ordered Hf$_{0.25}$Zr$_{0.75}$S$_2$ (space group R$\bar{3}$m) was studied in PET-OMat-S (machine-learned potential), where its unit cell volume (hexagonal axes) equals 698.7 Å³, its number of atoms in the cell equals 36 and its volume per atom equals 19.41 Å³.